GW (G0W0@r2SCAN) gives berlinite (AlPO₄) [No. 152] a calculated minimum vertical gap between the valence and conduction bands of 9.79 eV, a Z factor at the valence band edge of 0.82 and a Z(CBM) of 0.88.
HSE06 predicts that a (201) slab of melilite-type Dy₂Be₂GeO₇ (terminated by 2 O over O, from the bulk band edges) (remark: 4f levels left out) has an E_vac − E_CBM of 1.24 eV.
r2SCAN predicts that MgRhAsO6 [P-31c] has a CBM effective mass of 4.70 m0.
r2SCAN gives La₂Pt₃Sb [No. 69] a formation enthalpy of -1.17 eV/atom.
MACE-MPA-0 (machine-learned potential) predicts that Ni₅Al [No. 65] (-1.5% [001] uniaxial strain) has a lowest q = 0 optical phonon frequency ν_opt (minus sign if imaginary) of 162.9 cm⁻¹.
r2SCAN + SOC predicts that hole transport in Ba₃Mg₂Sb₄ [No. 12] (remark: The undoped crystal's own electrons and holes change the coefficient by 10 μV/K or more up to 10²⁰ per cm³ at 300 K, up to 10²⁰ at 600 K and up to 10²⁰ at 900 K, and the second set's often at heavier doping and lower temperature too. Those values, of which some even have their sign reversed, hang on the overlap, and on giving electrons and holes the same relaxation time. r2SCAN can close a real gap. HSE06 gives these bands no gap) has a largest ratio of power factor to scattering time at room temperature of 2.7 ×10¹⁰ W/(m K² s) and a largest ratio of power factor to scattering time at 600 K of 3.6 ×10¹⁰ W/(m K² s).
r2SCAN+U gives MgMnGaO₄ [No. 91] a n(Mn 3d) per atom summed over filled states of 4.9, an occupied Mn 3d band centre relative to the VBM of -3.87 eV, a n(Ga 4s) per atom summed over filled states of 0.5, an occupied Ga 4s band centre relative to the VBM of -6.88 eV, a n(Ga 4p) per atom summed over filled states of 0.7 and an occupied Ga 4p band centre relative to the VBM of -4.82 eV.
optB88-vdW predicts that Ba₂CaMgN₈ [No. 5] has a calculated band gap of 0.00 eV.